Simulation summary

Within r2SCAN meta-GGA, Ba2UCu2Se5 (space group C2/m) (remark: doubtful) is found to have a theoretical max. energy gap near EF of 0.523 eV.
Cl1 La4 N2 (space group P-3m1) (no spin) was studied in r2SCAN+rVV10, where its mean atomic volume equals 23.5 Å3/atom.
La1 Nb1 O4 (space group Cmc21) was studied in r2SCAN meta-GGA, where its high-frequency edge of the phonon DOS equals 866 cm⁻¹ and its zone-center wavenumber νLO of the highest longitudinal mode equals 838 cm⁻¹.
glassy Si–Al–O (25.2 at.% Si, 9.8 at.% Al and 65 at.% O) was studied in r2SCAN+rVV10 (remark: a learned potential made the glass), where its ρ equals 2.38 g/cm^3.
pyrochlore Sc2Si2O7 (at 4 GPa) was studied in r2SCAN meta-GGA (remark: without LO-TO splitting), where its ω_max(Γ) equals 897 cm⁻¹.
Al2 Pd8 V1 (space group C2/m) was studied in r2SCAN meta-GGA, where its Al quadrupolar coupling constant CQ (absolute value) equals 3.71 MHz and its maximum aluminum nuclear quadrupole resonance (NQR) frequency equals 1.03 MHz.
Gd1 O8 P2 Tb1 (space group I-4m2) was studied in HSE06 hybrid DFT, where its phonon mean-free-path at a normalised accumulated thermal conductivity of 0.5 at 300 K (Peierls–Boltzmann equation, HSE06) equals 62.1 nm, its relative contribution of four-phonon processes to the scattering of heat-carrying modes at 300 K, from the Boltzmann transport equation with HSE06 equals 5.7 % and its ΔκL/κL from natural to isotopically pure composition (HSE06, 300 K) equals 0.56 %.
Within r2SCAN meta-GGA, In4 La1 Ni1 (space group Pmma) is found to have an ε2^inter(0.5 eV) of 61, an ε2^inter(0.75 eV) of 47, an ε2^inter(1 eV) of 45, an ε2^inter(1.25 eV) of 47, an ε2^inter(1.5 eV) of 38 and an ε2^inter(2 eV) of 23.